First-principles data

Calculations on CsKSeS (P3m1) with r2SCAN+rVV10 yield an absolute value of the nuclear quadrupole coupling constant of sulfur of 46.1 MHz and a highest S NQR frequency of 23.1 MHz.

With r2SCAN with HSE06 band edges, we obtain for GaP(100) contacted by Dy (remark: this method failed a lab check: a barrier's change between two contacts on one III–V crystal; this method failed a lab check: a barrier's change between two nitrides or other such compounds on Si or Ge; 4f levels left out) an n-type Schottky barrier of 1.04 eV and a p-type Schottky barrier of 1.19 eV.

Calculations on Ba2Cu2Cd2S5 (C2/m) with GAM yield a direction-averaged hole mass m_h (harmonic mean) of 0.676 m0.

With DFT-PBEsol, we obtain for Ru2Al2Ge (P-3m1) (remark: without LO-TO splitting) a highest phonon wavenumber at q = 0 (without LO–TO splitting) of 365 cm-1.

With DFT (r2SCAN), we obtain for LiAgF4 (C2/c) an elastic constant C44 of 32.4 GPa, an elastic constant C55 of 31.4 GPa, an elastic constant C66 of 14.0 GPa, an elastic constant C15 of 4.9 GPa, an elastic constant C25 of 1.9 GPa and an elastic constant C35 of 8.1 GPa.

With DFT (r2SCAN), we obtain for Mg4Pt5Sn6 (R3m) an elastic constant C11 of 151 GPa, an elastic constant C12 of 78.9 GPa, an elastic constant C13 of 79.3 GPa, an elastic constant C33 of 152 GPa, an elastic constant C44 of 34.3 GPa and an elastic constant C14 of -1.3 GPa.

With DFT (r2SCAN), we obtain for Ti4In2C (I4_1/amd) a Drude plasma frequency of 2.15 eV, a Fermi velocity v_F (rms) of 2.66 ×10⁵ m/s, an electrical resistivity times electron MFP of 29.4 ×10⁻¹⁶ Ω m², a minimum plasma energy ħω_p of 2.11 eV, a ħω_p (max) of 2.23 eV and a ρ_0λ along the best axis of 29.2 ×10⁻¹⁶ Ω m².

Calculations on holes in ordered Hf0.25Zr0.75O2 (P1) with HSE06 with spin–orbit coupling yield a 900 K Seebeck coefficient when doped to 1e+18 carriers per cubic centimeter of 823 μV/K, a 900 K Seebeck coefficient when doped to 1e+19 carriers per cubic centimeter of 625 μV/K, a 900 K Seebeck coefficient when doped to 1e+20 carriers per cubic centimeter of 428 μV/K and a 900 K Seebeck coefficient when doped to 1e+21 carriers per cubic centimeter of 240 μV/K.

With DFT (r2SCAN), we obtain for Sr2Ca3Ge4 (P2_1/c) a (ρλ)_max (worst transport axis) of 68.2 ×10⁻¹⁶ Ω m² and a degree of spin polarization of the current of 1 %.

With DFT (r2SCAN), we obtain for Cu2HfSeS2 (C2/m) an E_above_hull of 24 meV per atom, a cohesive energy of 4.72 eV atom⁻¹, a crystal density of 6.40 g/cm3 and an energy of formation including the spin-orbit interaction of -0.955 eV atom⁻¹.

With r2SCAN+rVV10, we obtain for VSb2Se4 (C2/m) (evaluated at temperature T = 300 K) a median velocity of phonons carrying heat along the worst-conducting direction of 0.80 km s⁻¹ and a median lifetime of heat-carrying phonons along the direction of lowest thermal conductivity of 21 ps.

Calculations on Ag8SeS2 (C2/m) with DFT (r2SCAN) yield a Drude plasma frequency of 2.43 eV, a Fermi velocity v_F (rms) of 5.64 ×10⁵ m/s, an electrical resistivity times electron MFP of 50.4 ×10⁻¹⁶ Ω m², a minimum plasma energy ħω_p of 1.53 eV, a ħω_p (max) of 3.09 eV and a ρ_0λ along the best axis of 32.0 ×10⁻¹⁶ Ω m².

With DFT (r2SCAN), we obtain for Ti4Rh5Zn (P4/mmm) a number of electrons in occupied 3d states per Ti atom of 2.7, an occupied Ti 3d band centre relative to E_F of -2.98 eV, a number of electrons in occupied 4d states per Rh atom of 8.4, an occupied Rh 4d band centre relative to E_F of -3.50 eV, a number of electrons in occupied 3d states per Zn atom of 10 and an occupied Zn 3d band centre relative to E_F of -7.60 eV.

With r2SCAN+U+rVV10, we obtain for CoC2O4·2H2O (C2/c) a phonon cutoff frequency of 3608 cm-1, a highest long-wavelength LO phonon frequency ω_LO of 3608 cm-1, an average phonon wavenumber of 914 cm-1, a Debye temperature from the mean phonon frequency of 1754 K, a largest phonon band gap of 1677 cm-1 and a zero-point energy of 170.0 meV per atom.

Calculations on AlIrO3 (P2_1/c) with DFT (r2SCAN) (remark: the magnetic order is undecided) yield a net magnetization of 0.00 μ_B/atom.

With MACE-MPA-0 (machine-learned potential), we obtain for TiNiGe (Pnma) a lowest zone-center optical phonon frequency (negative if imaginary) of 85.73 cm-1.

With DFT (r2SCAN), we obtain for K2H2Se (C2/c) a first-neighbor distance r(H–H) of 0.75 Å, a K–H nearest-neighbor distance of 3.12 Å and a K–Se nearest-neighbor distance of 3.31 Å.

Calculations on SrCu5P3 (Cmcm) with DFT (r2SCAN) yield an average volume per atom of 15.1 Å³/atom.

With r2SCAN+rVV10 shifted to the HSE06 gap, we obtain for BaSrMgAsP (Cmc2_1) a n(0) of 2.74, a high-frequency dielectric constant of 7.49, a n at 589 nm of 3.22, a long-wavelength Δn of 0.013, a birefringence value (Δn) at λ = 589 nm of 0.011 and a photon energy hν at the 1 per micron onset of direct absorption of 1.95 eV.

With DFT (r2SCAN), we obtain for strontium yttrium oxide (Fd-3m) a mean Sr on-site force constant of 137 N/m, a mean Y on-site force constant of 239 N/m and a mean O on-site force constant of 146 N/m.

Calculations on Bi3InSe6 (R3m) with r2SCAN+rVV10 and r2SCAN (remark: signs depend on the cell's orientation) yield a piezoelectric constant e15 of -0.77 C/m2, a piezoelectric constant e22 of 1.53 C/m2, a piezoelectric constant e31 of -0.19 C/m2 and a piezoelectric constant e33 of -0.14 C/m2.

With r2SCAN+rVV10, we obtain for GaBi (P21/m) a shear modulus of 7.1 GPa, an E of 20.3 GPa, a Poisson ratio of 0.43, a crystal density of 8.89 g/cm3, a B of 50.1 GPa and an A^U of 25.

With DFT (r2SCAN), we obtain for Hf4Ti3In2PbB6N2 (P3m1) (remark: the magnetic order is undecided) a maximum atomic magnetic moment μ_max of 0.07 μB, a saturation magnetisation μ_0M_s of 0.01 T, a magnitude of the spin polarisation of the Fermi-level density of states of 3 % and an E(lowest non-FM order) − E(FM) of 0.0 meV per magnetic atom.

Calculations on Y3Ni3Ir (Cmcm) with DFT (r2SCAN) yield a theoretical bandgap of 0.00 eV.